First-principles data

compound  space group  functional  result
fluorite-type CoSi2  Fm-3m  DFT-PBEsol  unit cell volume 151.2 Å³; number of atoms in the cell 12
Zr3HfO8  I-42m  SevenNet-l3i5+D3(BJ) (machine-learned potential)  unit-cell volume 273.2 Å³; number of formula units Z 2; volume per atom 11.38 Å³
3C-SiC  -  rVV10  conventional cell volume 84.85 Å³; number of formula units Z 4
AgNaF3  Pnma  DFT-r2SCAN  unit-cell volume (20 atoms) 276.0 Å³
NaCaYH6  P-6  r2SCANh  volume of the conventional unit cell 101.9 Å³; number of formula units Z 1
PbGeTeSe  R3m  r2SCAN+rVV10  unit-cell volume (hexagonal axes, 24 atoms) 679.0 Å³
1T-VSeS  -  DFT (LDA)  conventional cell volume (Z = 1) 50.24 Å³
Pb2SiC  Cm  DFT-r2SCAN  cell volume 348.7 Å³; number of formula units Z 4; volume per atom 21.79 Å³
Er3LaS6  P2_1/m  DFT-r2SCAN  unit cell volume (Z = 2) 469.2 Å³
ScRh2In  Fm-3m  MACE-MPA-0 (machine-learned potential)  unit cell volume (Z = 4) 268.4 Å³
MoAsTe  R-3m  r2SCAN+D4  unit cell volume (hexagonal axes, 18 atoms) 402.1 Å³
ScIn5N6  P31m  GFN1-xTB (tight binding)  conventional cell volume 175.2 Å³; number of atoms in the cell 12; volume per atom 14.60 Å³